DFT results

monoclinic KFeAlF6 in C2/c
functional: r2SCAN+U
mean Bader basin volume (K): 20.4 Å³
mean Bader basin volume (Fe): 10.3 Å³
mean Bader basin volume (Al): 3.0 Å³
mean Bader basin volume (F): 15.6 Å³

C16H17NO3S2 in P-1
functional: r2SCAN+rVV10
mean Bader basin volume (C): 9.0 Å³
mean Bader basin volume (H): 6.3 Å³
mean Bader basin volume (O): 15.6 Å³
mean Bader basin volume (N): 11.2 Å³
mean Bader basin volume (S): 29.2 Å³

monoclinic Ba2As3 in P21/c
functional: r2SCAN+rVV10
mean Bader basin volume (Ba): 28.2 Å³
mean Bader basin volume (As): 32.5 Å³

tetragonal Ba5SbP2 in I4/mcm
functional: r2SCAN+rVV10
mean Bader basin volume (Ba): 31.8 Å³
mean Bader basin volume (Sb): 60.9 Å³
mean Bader basin volume (P): 38.5 Å³

orthorhombic C9H13NO3S2 in Pmn21
functional: r2SCAN+rVV10
mean Bader basin volume (C): 10.0 Å³
mean Bader basin volume (H): 5.4 Å³
mean Bader basin volume (O): 17.8 Å³
mean Bader basin volume (N): 7.4 Å³
mean Bader basin volume (S): 16.6 Å³

HgCo(SCN)4 in I-4
functional: DFT (r2SCAN)
mean Bader basin volume (Hg): 24.1 Å³
mean Bader basin volume (Co): 11.5 Å³
mean Bader basin volume (C): 11.6 Å³
mean Bader basin volume (N): 20.1 Å³
mean Bader basin volume (S): 29.5 Å³

Ir5Ga4Al in P4/mmm
functional: DFT (r2SCAN)
mean Bader basin volume (Ir): 18.9 Å³
mean Bader basin volume (Ga): 9.8 Å³
mean Bader basin volume (Al): 4.1 Å³

monoclinic TmMo2O7F in P2/c
functional: DFT (r2SCAN)
mean Bader basin volume (Tm): 11.9 Å³
mean Bader basin volume (Mo): 9.4 Å³
mean Bader basin volume (O): 14.9 Å³
mean Bader basin volume (F): 16.7 Å³

tetragonal Cu2NbGe in P4/mmm
functional: DFT (r2SCAN)
mean Bader basin volume (Cu): 12.9 Å³
mean Bader basin volume (Nb): 13.9 Å³
mean Bader basin volume (Ge): 16.4 Å³

La3Ir in Pnma
functional: DFT (r2SCAN)
mean Bader basin volume (La): 31.1 Å³
mean Bader basin volume (Ir): 33.9 Å³

C12H14Cu3I3N4S in P-1
functional: r2SCAN+rVV10
mean Bader basin volume (Cu): 14.4 Å³
mean Bader basin volume (C): 9.3 Å³
mean Bader basin volume (N): 13.7 Å³
mean Bader basin volume (H): 6.6 Å³
mean Bader basin volume (S): 22.4 Å³
mean Bader basin volume (I): 45.0 Å³

rhombohedral MgHfSn2 in R-3m
functional: DFT (r2SCAN)
mean Bader basin volume (Mg): 7.7 Å³
mean Bader basin volume (Hf): 19.1 Å³
mean Bader basin volume (Sn): 32.0 Å³

tetragonal CrCo5P in P4/mmm
functional: DFT (r2SCAN)
mean Bader basin volume (Cr): 9.6 Å³
mean Bader basin volume (Co): 11.0 Å³
mean Bader basin volume (P): 12.4 Å³

trigonal SrScNpO6 in P-31c
functional: DFT (r2SCAN)
mean Bader basin volume (Sr): 18.0 Å³
mean Bader basin volume (Sc): 8.6 Å³
mean Bader basin volume (Np): 13.3 Å³
mean Bader basin volume (O): 16.3 Å³

Ca2SiO4 in P21/c
functional: DFT (r2SCAN)
mean Bader basin volume (Ca): 12.1 Å³
mean Bader basin volume (Si): 2.8 Å³
mean Bader basin volume (O): 16.8 Å³

monoclinic AgBiSn2S4 in P2/m
functional: DFT (r2SCAN)
mean Bader basin volume (Ag): 19.4 Å³
mean Bader basin volume (Bi): 22.5 Å³
mean Bader basin volume (Sn): 21.6 Å³
mean Bader basin volume (S): 25.4 Å³